Simulation summary

With r2SCAN+rVV10, we obtain for lead sesquioxide (Pb2O3) (Cmcm) an electron density of states mass of 0.52 m_e, an effective density of conduction states at 300 K of 9.4e+18 per cm³, a distance to the next conduction band of 1.37 eV, a hole mass of 1.8 m_e, a hole density of states mass of 3.1 m_e and an effective density of valence states at 300 K of 1.4e+20 per cm³.
Calculations on KAuS3 (C2/c) with r2SCAN+rVV10 yield an electron density of states mass of 2.7 m_e, an effective density of conduction states at 300 K of 1.1e+20 per cm³, a distance to the next conduction band of 0.43 eV, a hole mass of 1.7 m_e, a hole density of states mass of 3.7 m_e and an effective density of valence states at 300 K of 1.8e+20 per cm³.
With DFT (r2SCAN), we obtain for yttrium pentaphosphate (YP5O14) (C2/c) an electron density of states mass of 0.56 m_e, an effective density of conduction states at 300 K of 1e+19 per cm³, a distance to the next conduction band of 0.55 eV, a hole mass of 8.3 m_e, a hole density of states mass of 5.6 m_e and an effective density of valence states at 300 K of 3.3e+20 per cm³.
Calculations on C16H36N4NiO4P2S4 (P-1) with r2SCAN+rVV10 yield an electron density of states mass of 8.5 m_e, an effective density of conduction states at 300 K of 6.2e+20 per cm³, a distance to the next conduction band of 1.54 eV, a hole density of states mass of 22 m_e, an effective density of valence states at 300 K of 2.7e+21 per cm³ and a distance to the next valence band of 0.18 eV.
Calculations on La12Sn5S28 (P1) with r2SCAN+rVV10 yield an electron density of states mass of 4.8 m_e, an effective density of conduction states at 300 K of 2.6e+20 per cm³, a distance to the next conduction band of 0.57 eV, a hole mass of 5.0 m_e, a hole density of states mass of 3.5 m_e and an effective density of valence states at 300 K of 1.6e+20 per cm³.
Calculations on BaYCo4O7 (Cc) with r2SCAN+U yield an electron density of states mass of 9.2 m_e, an effective density of conduction states at 300 K of 7e+20 per cm³, a distance to the next conduction band of its spin of 0.00 eV, a distance to the conduction bottom of the other spin of 1.90 eV, a hole mass of 4.7 m_e and a hole density of states mass of 5.2 m_e.
Calculations on CsPuVCl6 (P312) with r2SCAN+U+rVV10 yield an electron density of states mass of 13 m_e, an effective density of conduction states at 300 K of 1.2e+21 per cm³, a distance to the next conduction band of its spin of 0.01 eV, a distance to the conduction bottom of the other spin of 1.62 eV, a hole density of states mass of 22 m_e and an effective density of valence states at 300 K of 2.6e+21 per cm³.
With DFT (r2SCAN), we obtain for K2ZnSi (Cmcm) an electron density of states mass of 1.2 m_e, an effective density of conduction states at 300 K of 3.2e+19 per cm³, a distance to the next conduction band of 0.62 eV, a hole mass of 1.1 m_e, a hole density of states mass of 1.2 m_e and an effective density of valence states at 300 K of 3.3e+19 per cm³.